First-principles data

## Ni(IO₃)₂·2H₂O (Pbca)
r2SCAN+rVV10 results
layer ionisation energy: 6.19 eV
layer electron affinity: 3.18 eV
layer thickness between outermost nuclei: 4.89 Å
layer spacing in the crystal: 5.99 Å
shortest contact between layers: 1.73 Å